r2SCAN run on MgPtPuO6 (magnesium platinum plutonium oxide) [P-31c] finished: electron band mass = 32.00 mₑ
r2SCAN+rVV10 run on Bi4MgTe7 (bismuth magnesium telluride) [P-3m1] finished: electron band mass = 0.26 mₑ